Computed values

* Rb2PoTe3O12 (R-3m): r2SCAN with spin–orbit coupling spin splitting of the valence band 0.00 meV, spin-splitting coefficient α_VB 0.00 eV Å, spin splitting of the conduction band 0.00 meV, k-linear conduction-band spin-splitting coefficient 0.00 eV Å
* CdO4Rb2Sn (I-4): r2SCAN with spin–orbit coupling spin splitting of the valence band 0.00 meV, spin splitting of the conduction band 0.00 meV
* CaOSeZn (P6_3mc): r2SCAN with spin–orbit coupling spin splitting of the valence band 0.00 meV, spin splitting of the conduction band 0.00 meV, k-linear conduction-band spin-splitting coefficient 0.13 eV Å
* Br4Cl3Ta3Te (P3m1): r2SCAN with spin–orbit coupling spin splitting of the valence band 21 meV, spin-splitting coefficient α_VB 0.12 eV Å, spin splitting of the conduction band 9 meV, k-linear conduction-band spin-splitting coefficient 0.11 eV Å